formula	space group	method	mass loss as O₂ in the first decomposition step [%]
RbSn₄O₈	I4/m	r²SCAN	1.5